According to PET-OMAD-S (machine-learned potential), monoclinic H6 Hf2 Te3 Ti1 [Cm] has a lowest optical phonon at the zone centre (negative if imaginary) of 118.0 cm⁻¹.
According to HSE06 hybrid DFT, the (100) facet of orthorhombic Cd1 S3 Te2 Zn4 [Imm2] (8.1-Å-thick slab) has a calculated band gap of 2.36 eV.